Computed values

[r2SCAN] CoW4Si2 [Cmmm, no. 65]: total magnetic moment = 0.00 μB per formula unit
[PBEsol] NiCo5Fe4 [P4/mmm, no. 123] (remark: another spin order may be lower): total magnetic moment = 19.68 μB per formula unit
[r2SCAN] Cu3La2Si [P6/mmm, no. 191]: total spin moment = 0.00 μB/formula unit
[r2SCAN] ZrZnF6 [R-3, no. 148]: total magnetic moment = 0.00 μB per formula unit
[r²SCANh] Nb12ScBi3O36 [Cm, no. 8]: net moment per formula unit = 0.00 μB
[r2SCAN] LaPu2O6 [Immm]: magnetic moment = 0.00 μB per formula unit
[vdW-DF-cx] Ta3Hg2S6 [P-6m2, no. 187]: net moment per formula unit = 0.00 μB
[HSE06] AgSO4 [C2/c, no. 15]: total magnetic moment = 0.00 μB per formula unit
[r²SCAN+U] MnGeF8 [Imm2, no. 44]: net moment per formula unit = 0.00 μB
[r2SCAN] Co5Nb [Cmmm, no. 65]: total spin moment = 6.48 μB/formula unit
[r²SCAN+rVV10] Pt3CuGe4 [Pm]: total spin moment = 0.00 μB/formula unit
[r2SCAN] Ge5Te6 [Cc]: magnetic moment = 0.00 μB/formula unit
[PBE+U] FeMnP2O8 [Pmc2_1, no. 26]: magnetic moment per formula unit = 0.00 μB
[r²SCAN+U+rVV10] Li2MnCl4 [Imma]: total magnetization per formula unit = 0.00 μB
[r2SCAN] La2Ir3AuAs4 [P-4m2]: magnetic moment = 0.18 μB/formula unit
[HSE06+D3] BiIn2As [I-42d, no. 122]: total spin moment = 0.00 μB/formula unit
[r²SCAN+U] NiLuO2 [C2/m, no. 12]: total magnetization per formula unit = 0.00 μB
[r²SCAN+rVV10] NbOCl [R3m, no. 160]: magnetic moment = 0.00 μB/formula unit
[PBE] BeKAs [P6_3/mmc, no. 194]: magnetic moment = 0.00 μB/formula unit
[r2SCAN] RuCo3Ni4Ge4 [P3m1] (remark: another spin order may be lower): net magnetic moment = 3.55 μB per formula unit
[r²SCAN+rVV10] NbTeF2 [C2/m] (remark: the magnetic order is undecided): magnetic moment = 0.17 μB/formula unit
[r2SCAN] GaHf3Si2 [Cmcm, no. 63]: magnetic moment = 0.00 μB per formula unit
[optB86b-vdW] IrLi2Cl6 [R-3, no. 148]: magnetic moment = 0.95 μB per formula unit
[r²SCAN+U] CuAl2O4 [I41/amd]: magnetic moment per formula unit = 0.00 μB
[mTASK] MnLaSbO6 [P312, no. 149] (remark: other calculations of this phase find no net moment): magnetic moment = 3.00 μB per formula unit
[r²SCAN+rVV10] ZrBiO4 [P-1, no. 2]: net magnetic moment = 0.00 μB/formula unit
[r2SCAN] Rh2Cr2C [R-3m, no. 166]: total spin moment = 0.00 μB per formula unit
[r2SCAN] NiAg2F5 [C2/c, no. 15]: magnetic moment = 0.00 μB/formula unit
[PBEsol] Heusler SnCo2V: total spin moment = 2.99 μB per formula unit
[optB88-vdW] Fe2TeS6 [P4_2/mnm, no. 136] (remark: another spin order may be lower): magnetic moment = 4.44 μB/formula unit
[r²SCAN+rVV10] AgMgAc2SbAs2 [R3m, no. 160]: net magnetic moment = 0.00 μB/formula unit
[PBE] Co2SrP4 [Fddd, no. 70]: net moment = 0.00 μB/formula unit